Compound	Symmetry	Method	Result
AuSi	C2/m	r2SCAN	energy above hull 27 meV/atom; cohesive energy 4.03 eV/atom; states at Fermi level 0.16 per eV per atom; unenhanced Sommerfeld coefficient 0.76 mJ/(mol K²); density 9.80 g/cm³; formation energy with spin-orbit coupling 0.003 eV/atom
Cs2AlU3O12	R-3m	r2SCAN	energy above hull 55 meV/atom; cohesive energy 6.07 eV/atom; states at Fermi level 0.43 per eV per atom; unenhanced Sommerfeld coefficient 18.2 mJ/(mol K²); density 6.38 g/cm³; formation energy with spin-orbit coupling -3.050 eV/atom
In5As3S3	Pmm2	r2SCAN+rVV10, harmonic, at constant volume	harmonic heat capacity at 298 K by r2SCAN 256 J/(mol K)
Ti6Co5	Cmmm	r2SCAN	energy above hull 101 meV/atom; cohesive energy 4.97 eV/atom; states at Fermi level 0.70 per eV per atom; unenhanced Sommerfeld coefficient 18.3 mJ/(mol K²); density 6.26 g/cm³
BSe	R-3m	r2SCAN+rVV10	isochoric heat capacity (50 K) 5.4 J/(mol K); isochoric heat capacity (100 K) 15.4 J/(mol K); isochoric heat capacity (200 K) 28.0 J/(mol K); isochoric heat capacity (298 K) 35.6 J/(mol K); isochoric heat capacity (600 K) 45.0 J/(mol K); isochoric heat capacity (1000 K) 48.0 J/(mol K)
YZn3Ga2	C2/m	r2SCAN	energy above hull 60 meV/atom; cohesive energy 2.75 eV/atom; states at Fermi level 0.20 per eV per atom; unenhanced Sommerfeld coefficient 2.82 mJ/(mol K²); density 6.68 g/cm³
La2ScZrP4	P2/m	r2SCAN	energy above hull 42 meV/atom; cohesive energy 5.58 eV/atom; states at Fermi level 0.23 per eV per atom; unenhanced Sommerfeld coefficient 4.40 mJ/(mol K²); density 4.91 g/cm³
Hf2CoCu	P21/m	r2SCAN	energy above hull 62 meV/atom; cohesive energy 5.57 eV/atom; states at Fermi level 0.60 per eV per atom; unenhanced Sommerfeld coefficient 5.68 mJ/(mol K²); density 12.25 g/cm³; formation energy with spin-orbit coupling -0.241 eV/atom